InVF6 (R-3, No. 148) / r2SCAN+U shifted to the HSE06 gap / photon energy at which the direct absorption coefficient reaches 1 μm⁻¹ 5.26 eV / calculated absorption onset relative to the band gap 1.53 eV / photon energy at which the direct absorption coefficient reaches 10 μm⁻¹ 7.40 eV / α_direct at λ = 589 nm 0.00 per μm / ideal solar conversion efficiency of a 0.5 micron thick PV cell without phonon-assisted absorption 0.1 %